Calculated properties

| crystal | space group | theory | result |
|---|---|---|---|
| Sc4Zn3Ga | R-3m | DFT (r2SCAN) | volume 18.5 Å³/atom |
| BeGaAsTe | Pmn21 | r2SCAN, of the electrons alone, at long wavelengths | birefringence 0.045; refractive index 2.997 |